Calculated properties

Task: estimate the DFT-r2SCAN result for RuIr₅Ga₆ [Immm, #71].
Answer: interband ε2 (0.5 eV) 14, interband ε2 (0.75 eV) 17, interband ε2 (1 eV) 17, interband ε2 (1.25 eV) 20, interband ε2 (1.5 eV) 19 and interband ε2 (2 eV) 16

Q: What does DFT-r2SCAN give for LaGaAl₂ [Ama2, #40]?
A: The interband ε2 (3 eV) is 14 and the interband ε2 (5 eV) is 9.8.

Task: estimate the DFT-r2SCAN result for La₅B₂O₂N₄ [C2/m, #12].
Answer: interband ε2 (0.5 eV) 30, interband ε2 (0.75 eV) 18, interband ε2 (1 eV) 13, interband ε2 (1.25 eV) 8.3, interband ε2 (1.5 eV) 4.4 and interband ε2 (2 eV) 2.4

Task: estimate the DFT-r2SCAN result for BaNb₂As₂ [I4/mmm, #139].
Answer: interband ε2 (0.5 eV) 10, interband ε2 (0.75 eV) 8.9, interband ε2 (1 eV) 9.5, interband ε2 (1.25 eV) 11, interband ε2 (1.5 eV) 13 and interband ε2 (2 eV) 11